trigonal CaCu2S2 (space group P-3m1) | a model fitted to full electron-phonon transport (PBEsol, on bands fitted to HSE06's) | maximum n-type power factor (direction-averaged, from a model fitted to full matrix elements) 4.1 μW/(cm K²)